formula	symmetry	theory	formation energy [eV/atom]
Ta₂W₂Mo	I4mm, no. 107	LDA	-0.15